Simulation summary

monoclinic MnC6N2H4Br2 [P21]
functional: r2SCAN+rVV10
closest C–H contact distance: 1.08 Å
closest C–N contact distance: 1.15 Å
distance between nearest carbon atoms: 1.38 Å
closest Mn–N contact distance: 2.18 Å
closest Mn–Br contact distance: 2.65 Å

36.4In2O3-36.4MgO-15.2Ga2O3-12.1ZnO glass (mol%)
functional: r2SCAN+rVV10
remark: a learned potential made the glass
volumetric mass density: 5.769 g/cm3
Young's modulus E: 112.749 GPa
average coordination number of the cations: 5.020
avg. bond length: 2.065 Å
formation energy: -2.038 eV per atom

tetragonal Cu6TaVS8 [P-4m2]
functional: PBEsol
ΔH_f: -0.64 eV per atom

tetragonal MoPtNi2 [I4/mmm], (1 0 0) surface plane, 7.5 Å film
functional: r2SCAN
average DOS within approximately ±0.2 eV of the Fermi level: 0.790 states/eV per atom

cubic NaCaCoH6 [F-43m]
functional: LDA
ε(0): 9.1

rhombohedral Zr2Co3Ni [R-3m]
functional: r2SCAN
average Bader charge of Zr: 1.40 e
average Bader charge of Co: -0.65 e
average Bader charge of Ni: -0.87 e

monoclinic ordered MgGeP1.5As0.5 [C2]
functional: MN15-L
direction-averaged hole mass m_h (harmonic mean): 0.334 m_e

Si8B60N32 glass (mass density 2.116 g cm⁻³)
functional: r2SCAN+rVV10
remark: a learned potential made the glass; this method failed its lab check; its conductivities tend to be low
diffuson thermal conductivity (Allen-Feldman) at room temperature: 1.27 W/mK
thermal diffusivity a (T = 300 K): 0.648 mm²/s

thiospinel MgCr2S4
functional: r2SCAN with spin–orbit coupling
spin-only saturation magnetization μ₀M_s: 0.53 T

hexagonal BaO [P63/mmc], (10-10) surface plane, 3.9 Å film
functional: HSE06+BSE
lowest direct exciton binding energy: 1.621 eV
lowest bright exciton energy: 1.392 eV

monoclinic Cd2Sn2BiAs3 [C2]
functional: optB88-vdW
remark: doubtful: it includes the strain energy of another functional's geometry
ΔH_f: -0.04 eV per atom

RbPrSe2 [R-3m], +0.8% biaxial strain in the (10-10) plane
functional: PBEsol
spin polarisation in the vicinity of the Fermi level: 100 %
largest single-site spin moment (m_max): 1.946 Bohr magnetons
average in-plane normal stress (+ tensile, − compressive): 0.468 GPa

CsRb2MgBr5 [Immm], -0.75% biaxial strain in the (100) plane
functional: LDA
average volume per atom: 34.1 Å³ per atom

monoclinic Sc3HfZr2N6 [C2/m]
functional: r2SCAN
visible transmittance T_vis at a film thickness of 10 nm: 90 %
spectral width of the hyperbolic regime: 0.00 eV
mean imaginary part of the interband dielectric function from 800 to 2500 nm: 2.4

SnZnS2, sheet, two layers, turned 180°, S over a hollow
functional: TASK
remark: doubtful
workfunction: 2.54 eV

MnAmS3 [Pnma]
functional: HSE06
calculated bandgap energy: 0.00 eV